Computed values

SrMg3SiN4 (space group I41/a) | DFT (PBE) | unit-cell volume (144 atoms): 1842 Å³ | volume per atom: 12.79 Å³
cubic Cs2PtAuF6 (space group Fm-3m, no. 225) | DFT (PBE) | volume of the unit cell (Z = 4): 781.1 Å³
tetragonal Tm2CuSb4 (space group P-4m2, no. 115) | r2SCAN meta-GGA | unit cell volume (Z = 1): 171.7 Å³ | volume per atom: 24.53 Å³
hexagonal Ta2BS (space group P63/mmc, no. 194) | DFT (PBEsol) | conventional cell volume: 109.7 Å³ | number of formula units Z: 2
rhombohedral Hf3N4 (space group R-3m, no. 166) | PET-MAD-S 1.6 (machine-learned potential) | conventional cell volume (hexagonal axes): 250.8 Å³ | number of formula units Z: 3
orthorhombic Sb2S3 | r2SCAN+rVV10 | unit cell volume (Z = 4): 523.2 Å³ | volume per atom: 26.16 Å³
rhombohedral Zr5N4 (space group R-3m, no. 166) | PET-MAD-S 1.6 (machine-learned potential) | volume of the conventional unit cell (hexagonal axes): 369.9 Å³ | number of formula units Z: 3
VCu3 (space group Pmmn) | DFT-LDA | cell volume (8 atoms): 91.48 Å³
rhombohedral YWN3 (space group R3c, no. 161) | SevenNet-0 (machine-learned potential) | cell volume V (hexagonal axes): 386.6 Å³ | number of atoms in the cell: 30
tetragonal Fr2AgBiBr2Cl4 (space group I4/mmm, no. 139) | optB86b-vdW | volume of the conventional unit cell (20 atoms): 658.0 Å³
trigonal CaZn2Sb2 (space group P-3m1, no. 164) | PET-OMAD-S (machine-learned potential) | unit cell volume (5 atoms): 123.4 Å³
hexagonal KCaCO3F (space group P-6m2, no. 187) | SevenNet-l3i5 (machine-learned potential) | unit-cell volume: 104.2 Å³ | number of atoms in the cell: 7
triclinic NaLa(SO4)2 (space group P-1, no. 2) | r2SCAN+rVV10 | cell volume: 295.4 Å³ | number of atoms in the cell: 24
Zn8S5Se2Te (space group P3m1) | r2SCAN meta-GGA | volume of the unit cell: 342.1 Å³ | number of formula units Z: 1 | volume per atom: 21.38 Å³
monoclinic Si2SnGe (space group Cc, no. 9) | r2SCAN meta-GGA | unit cell volume (16 atoms): 383.5 Å³ | volume per atom: 23.97 Å³
monoclinic Pt2CrTiO6 (space group P2/m, no. 10) | r2SCAN+U | conventional cell volume: 240.4 Å³ | number of formula units Z: 2 | volume per atom: 12.02 Å³